First-principles data

Within DFT-HSE06, SnAsSe (C2/m) is found to have a calculated energy gap of 0.86 eV.
Within DFT-r2SCAN, GdLiSiO4 (Pnma) (remark: the magnetic order is undecided) is found to have a highest magnetic moment on any atom of 6.85 μ_B, a saturation magnetisation μ_0M_s of 0.00 T and an energy advantage of parallel spin alignment over the best alternative arrangement of 0.0 meV per magnetic atom.